Calculated properties

formula & space group & system & method & remark & E_surf [J/m2] \\
\hline
IrPTe & P213 & (001) surface, 12.0 Å film & SG4 & doubtful: it includes the strain energy of another functional's geometry & 1.37 \\
SnBrF & Pna21 & (120) surface & DFT-r2SCAN & perhaps lowered by a distortion & 0.20 \\